BaIr2B2 (I4/mmm) by DFT (r2SCAN) -> formation energy -0.60 eV per atom
MnRu5Si4 (P4/mmm) by DFT (r2SCAN) (remark: not the ground state) -> formation energy -0.59 eV per atom
Cr2Ti6O15 (P-1) by r²SCAN+U -> formation energy -3.08 eV per atom
WHf3O8 (Immm) by DFT-PBEsol -> formation energy -3.09 eV per atom